Calculated properties

Task: estimate the r²SCAN result for MgVPd2 (P4/mmm).
Answer: magnetic moment per atom 0.00 μB per atom

Task: estimate the r2SCAN with HSE06 band edges result for an oxygen vacancy defect in WLu2O6 (P2_12_12_1) (site 4a at 0.09 0.84 0.03).
Answer: ZPL position for hole capture by a center of charge +1 3.88 eV, reorganization energy for hole capture by the q = +1 defect 1.29 eV, ⟨ħω⟩ (h⁺ capture, initial q = +1) 57 meV, classical barrier height E_b for nonradiative h⁺ capture at q = +1 1.30 eV, emission peak energy for radiative hole capture in charge state +1 2.59 eV and FWHM at 300 K of the luminescence from hole capture by a centre of charge +1 0.71 eV

Q: What does HSE give for Cs2GeO2S (C2/m)?
A: The calculated E_gap is 4.37 eV.

Task: estimate the r2SCAN+rVV10 result for PuBi2Rb3S6 (C2/m).
Answer: m_e* along a 5.4 m0 and electron effective mass along b 26 m0

Task: estimate the HSE06@PBE result for aluminium tetraoxycarbide (Cmc2_1).
Answer: calculated lowest direct bandgap 5.292 eV

Q: What does r2SCAN+U give for Tl4Ni7(PO4)6 (Cm)?
A: The shortest P–O distance is 1.50 angstrom, the shortest Ni–O distance is 2.01 angstrom and the shortest Tl–O distance is 2.65 angstrom.

Q: What does HSE06 with spin–orbit coupling give for electrons in the conduction band of strontium hexafluorozirconate (Cmme) (remark: The electrons are so heavy that they may hop rather than move in bands, which the calculation assumes)?
A: The S (900 K, doping 1e+18 cm⁻³) is -835 μV/K, the S (900 K, doping 1e+19 cm⁻³) is -636 μV/K, the S (900 K, doping 1e+20 cm⁻³) is -438 μV/K and the S (900 K, doping 1e+21 cm⁻³) is -238 μV/K.

Task: estimate the r²SCAN result for TiZrSc (P-6m2).
Answer: real dielectric function ε_1(633 nm) 0.09 and Im(ε) at 633 nm 28

Task: estimate the PET-OMat-S (machine-learned potential) result for AlOs6Si (P4/mmm) (remark: without LO-TO splitting).
Answer: highest optical phonon frequency at Γ 285 cm⁻¹

Q: What does TASK give for PtLaSbO6 (P312) (remark: doubtful)?
A: The m_e* is 1.74 m0.

Q: What does r2SCAN+rVV10 give for C30H16CuN6O2 (P-1)?
A: The formation energy relative to the convex hull is 295 meV/atom, the E_coh per atom is 5.53 eV per atom and the calculated density is 1.67 g cm⁻³.

Task: estimate the r²SCAN result for Mo4Y2BaO16 (C2/c).
Answer: conduction-band density-of-states effective mass 8.8 m0, N_c at 300 K 6.5e+20 cm^-3, energy separation between the two lowest conduction bands 0.00 eV, effective hole mass 7.0 m0, valence band DOS mass 7.5 m0 and effective valence band density of states (300 K) 5.1e+20 cm^-3

Task: estimate the r2SCAN+U result for CsNaWF6 (P-31c).
Answer: formation energy relative to the convex hull 37 meV/atom and calculated density 4.08 g cm⁻³

Task: estimate the r2SCAN shifted to the HSE06 gap result for LuAlB2O6 (R-3).
Answer: energy at which direct absorption first reaches 1 per micrometre 7.91 eV, calculated absorption threshold measured from the band-gap energy 0.13 eV, energy at which direct absorption first reaches 10 per micrometre 8.32 eV, optical absorption coefficient for vertical transitions at a wavelength of 589 nm 0.00 per μm and ideal PCE at 0.5 μm absorber thickness (direct transitions only) 0.0 %

Task: estimate the HSE result for diantimony pentasulfide (P2_1).
Answer: calculated E_g^dir 2.07 eV

Q: What does r2SCAN with spin–orbit coupling give for CdAg2SiS4 (Pmn2_1)?
A: The σ_aa/τ at zero doping and T = 900 K is 0.00055 ×10¹⁸ per Ω m s, the intrinsic b-axis conductivity normalised by the relaxation time τ at 900 K is 0.00040 ×10¹⁸ per Ω m s and the intrinsic electrical conductivity in the c direction divided by the relaxation time at 900 K is 0.00043 ×10¹⁸ per Ω m s.

Task: estimate the HSE result for Ga2RaBr8 (C2/m).
Answer: calculated E_g^dir 4.25 eV, calculated band gap in the presence of spin-orbit coupling 4.13 eV and calculated minimum direct band gap with spin-orbit coupling 4.13 eV

Q: What does r²SCAN give for Al3Zn (R-3m)?
A: The unscreened free-carrier plasma energy ħω_p is 10.74 eV, the unscreened plasma energy (minimum over polarisation directions) is 10.60 eV, the lowest plasmon energy is 15.53 eV, the plasmonic figure of merit −ε′/ε″ at 633 nm is 1.4, the absorptance averaged over the solar spectrum in the opaque limit is 11 % and the luminous transmittance of a 10 nm thick film is 8 %.

Task: estimate the evGW0@r2SCAN result for Al2YInN4 (P3m1).
Answer: calculated E_gap 2.46 eV

Q: What does r²SCAN give for Zr2N2S (P-3m1)?
A: The elastic tensor component C33 is 265.7 GPa, the elastic tensor component C44 is 98.87 GPa, the Voigt-Reuss-Hill Poisson ratio ν_VRH is 0.285, the longitudinal sound velocity v_l (polycrystalline) is 7.147 km s⁻¹, the transverse sound velocity v_t of the polycrystalline aggregate is 3.922 km s⁻¹ and the elastic Debye temperature θ_D is 532.5 K.

Task: estimate the r2SCAN+rVV10 result for In2ZnTe2Se2 (C2) (at 300 K).
Answer: κ_lat (a axis) 4.9 W/mK, κ_L along b 3.9 W/mK and κ_lat (c axis) 4.2 W/mK

Task: estimate the r2SCAN+rVV10 result for monolayer MoSe2 on Rh(110).
Answer: work of adhesion W_adh for rigid separation 1.51 J m-2, interface distance d 2.25 angstrom and WF of the contact 4.54 eV

Task: estimate the HSE result for Ga on Si's site next to Ga on Si's site in 4H-SiC (P63mc).
Answer: (-1/0) acceptor level above the valence band 0.26 eV, (-1/0) acceptor level below the conduction band 2.88 eV, (-2/-1) double acceptor level above the valence band 0.96 eV and (-2/-1) double acceptor level below the conduction band 2.18 eV

Task: estimate the r2SCAN with HSE06 band edges result for fluorine substituting for oxygen in strontium bismuth niobium oxide (Cmc2_1) (site 4a at 0 0.3 0.46) (remark: further charges may be stable).
Answer: unpaired-electron count n_unp at a net charge of +1 0.00 and unpaired-electron count n_unp at a net charge of 0 1